{"compound": "BaMg2As2(10-11) (P-3m1)/Gd3GaO6(110) (Cmc2_1) heterojunction", "method": "r2SCAN+rVV10 with HSE06 band edges", "remark": "4f levels left out", "VBM of the film relative to the substrate [eV]": 3.08, "CBM of the film relative to the substrate [eV]": -0.68}
{"compound": "Ca2SiO4(100) (Pnma)/RbBr(110) (Fm-3m) heterojunction", "method": "r2SCAN+rVV10 with HSE06 band edges", "VBM of the film relative to the substrate [eV]": 0.445, "CBM of the film relative to the substrate [eV]": 1.01}
{"compound": "CdTe(110) (F-43m)/CdF2(110) (Fm-3m) heterojunction", "method": "r2SCAN+rVV10 with HSE06 band edges", "VBM of the film relative to the substrate [eV]": 4.02, "CBM of the film relative to the substrate [eV]": 0.0878}
{"compound": "ZnSe(110) (F-43m)/InPO4(112) (Cmcm) heterojunction", "method": "r2SCAN+rVV10 with HSE06 band edges", "VBM of the film relative to the substrate [eV]": 2.69, "CBM of the film relative to the substrate [eV]": 0.501}
{"compound": "RhF3(01-12) (R-3c)/ZnO(10-10) (P6_3mc) heterojunction", "method": "r2SCAN+rVV10 with HSE06 band edges", "VBM of the film relative to the substrate [eV]": -0.413, "CBM of the film relative to the substrate [eV]": 0.268}
{"compound": "GeO2(100) (P4_2/mnm)/Ba3W2O9(11-20) (R-3c) heterojunction", "method": "r2SCAN+rVV10 with HSE06 band edges", "VBM of the film relative to the substrate [eV]": -2.76, "CBM of the film relative to the substrate [eV]": -3.94}
{"compound": "Cs2S3(010) (Cmc2_1)/Cu2ZnGeSe4(001) (I-42m) heterojunction", "method": "r2SCAN+rVV10 with HSE06 band edges", "VBM of the film relative to the substrate [eV]": 0.04, "CBM of the film relative to the substrate [eV]": 1.66}
{"compound": "Li2O(111) (Fm-3m)/YOF(0001) (R-3m) heterojunction", "method": "r2SCAN+rVV10 with HSE06 band edges", "VBM of the film relative to the substrate [eV]": 2.41, "CBM of the film relative to the substrate [eV]": 2.42}
{"compound": "CdBr2(0001) (P6_3mc) [4H polytype]/InP(111)B (F-43m) heterojunction", "method": "r2SCAN+rVV10 with HSE06 band edges", "VBM of the film relative to the substrate [eV]": -3.13, "CBM of the film relative to the substrate [eV]": -0.63}
{"compound": "BiInO3(110) (Pna2_1)/BaSnO3(100) (Pm-3m) heterojunction", "method": "r2SCAN+rVV10 with HSE06 band edges", "VBM of the film relative to the substrate [eV]": 1.24, "CBM of the film relative to the substrate [eV]": 2.49}
{"compound": "Fm-3m PbSe(100) on P42/mnm SnO2(100)", "method": "r2SCAN+rVV10 with HSE06 band edges", "VBM of the film relative to the substrate [eV]": 3.59}
{"compound": "Fm-3m LiBr(100) on C2/c Ta2O5(110)", "method": "r2SCAN+rVV10 with HSE06 band edges", "VBM of the film relative to the substrate [eV]": 0.96, "CBM of the film relative to the substrate [eV]": 2.41}
{"compound": "Si3N4(10-10) (P31c)/HgCdTe2(100) (P-4m2) [zincblende (110)] heterojunction", "method": "r2SCAN+rVV10 with HSE06 band edges", "VBM of the film relative to the substrate [eV]": -1.55, "CBM of the film relative to the substrate [eV]": 4.16}
{"compound": "Cu2ZnGeS4(001) (I-42m)/ZrO2(100) (Pca2_1) heterojunction", "method": "r2SCAN+rVV10 with HSE06 band edges", "VBM of the film relative to the substrate [eV]": 3.42, "CBM of the film relative to the substrate [eV]": -0.42}
{"compound": "P42/mnm GeO2(101) on Fm-3m Be2C(111)", "method": "r2SCAN+rVV10 with HSE06 band edges", "VBM of the film relative to the substrate [eV]": -2.89, "CBM of the film relative to the substrate [eV]": -1.05}
{"compound": "R-3m KHoS2(10-11) on Fd-3m Si(100)", "method": "r2SCAN+rVV10 with HSE06 band edges", "remark": "4f levels left out", "VBM of the film relative to the substrate [eV]": -1.84}
{"compound": "RbO(011) (Immm)/ScVO4(101) (I4_1/amd) heterojunction", "method": "r2SCAN+rVV10 with HSE06 band edges", "VBM of the film relative to the substrate [eV]": 2.53, "CBM of the film relative to the substrate [eV]": 1.89}
{"compound": "Ca3SiO(110) (Pnma)/CaZn2P2(0001) (P-3m1) heterojunction", "method": "r2SCAN+rVV10 with HSE06 band edges", "VBM of the film relative to the substrate [eV]": 0.99, "CBM of the film relative to the substrate [eV]": 0.05}
{"compound": "BN(100) (F-43m)/Rb2HgO2(001) (I4/mmm) heterojunction", "method": "r2SCAN+rVV10 with HSE06 band edges", "VBM of the film relative to the substrate [eV]": 0.52, "CBM of the film relative to the substrate [eV]": 2.92}
{"compound": "AgInS2(101) (I-42d)/WSe2(0001) (P6_3/mmc) heterojunction", "method": "r2SCAN+rVV10 with HSE06 band edges", "VBM of the film relative to the substrate [eV]": -0.86, "CBM of the film relative to the substrate [eV]": -0.82}
{"compound": "BeP2(11-1) (C2/c)/HfS2(0001) (P-3m1) heterojunction", "method": "r2SCAN+rVV10 with HSE06 band edges", "VBM of the film relative to the substrate [eV]": 0.77, "CBM of the film relative to the substrate [eV]": 0.47}
{"compound": "ZnTe(110) (F-43m)/InGaAs2(112) (P-4m2) [zincblende (110)] heterojunction, fit 2", "method": "r2SCAN+rVV10 with dielectric-dependent hybrid r2SCAN band edges", "remark": "not checked against measurements", "VBM of the film relative to the substrate [eV]": -0.34, "CBM of the film relative to the substrate [eV]": 1.37}
{"compound": "HfO2(101) (P4_2/nmc)/CaCrO4(100) (I4_1/amd) heterojunction", "method": "r2SCAN+rVV10 with HSE06 band edges", "VBM of the film relative to the substrate [eV]": 0.28, "CBM of the film relative to the substrate [eV]": 3.03}
{"compound": "Ba2TiO4(10-1) (P2_1/c)/La2Zr2O7(110) (Fd-3m) heterojunction", "method": "r2SCAN+rVV10 with HSE06 band edges", "VBM of the film relative to the substrate [eV]": -0.251, "CBM of the film relative to the substrate [eV]": -0.0328}
{"compound": "RbI(100) (Fm-3m)/Si(110) (Fd-3m) heterojunction, fit 2", "method": "r2SCAN+rVV10 with HSE06 band edges", "VBM of the film relative to the substrate [eV]": -1.91, "CBM of the film relative to the substrate [eV]": 1.58}
{"compound": "Ia-3 Dy2O3(110) on Fm-3m MgS(100)", "method": "r2SCAN+rVV10 with HSE06 band edges", "remark": "4f levels left out", "VBM of the film relative to the substrate [eV]": -2.02, "CBM of the film relative to the substrate [eV]": -0.36}
{"compound": "InAs(111)A (F-43m)/ZnGeO3(0001) (R-3) heterojunction", "method": "r2SCAN+rVV10 with HSE06 band edges", "VBM of the film relative to the substrate [eV]": 3.34, "CBM of the film relative to the substrate [eV]": -0.832}
{"compound": "Cmcm BaPdS2(010) on P42/mnm ZnF2(101)", "method": "r2SCAN+rVV10 with HSE06 band edges", "VBM of the film relative to the substrate [eV]": 3.89, "CBM of the film relative to the substrate [eV]": -1.06}
{"compound": "HfO2(100) (Pca2_1)/InNbO4(010) (P2/c) heterojunction", "method": "r2SCAN+rVV10 with HSE06 band edges", "VBM of the film relative to the substrate [eV]": 0.05, "CBM of the film relative to the substrate [eV]": 1.22}
{"compound": "ZnSnSb2(100) (I-42d)/CdSnAs2(100) (I-42d) heterojunction, fit 3", "method": "r2SCAN+rVV10 with HSE06 band edges", "remark": "not checked against measurements", "VBM of the film relative to the substrate [eV]": 0.52, "CBM of the film relative to the substrate [eV]": 0.69}
{"compound": "Pm-3m KZnF3(110) on Pnma LaInO3(100)", "method": "r2SCAN+rVV10 with HSE06 band edges", "VBM of the film relative to the substrate [eV]": -1.70, "CBM of the film relative to the substrate [eV]": 0.33}
{"compound": "NaF(100) (Fm-3m)/TeO3(01-12) (R-3c) heterojunction", "method": "r2SCAN+rVV10 with HSE06 band edges", "VBM of the film relative to the substrate [eV]": 1.86, "CBM of the film relative to the substrate [eV]": 7.55}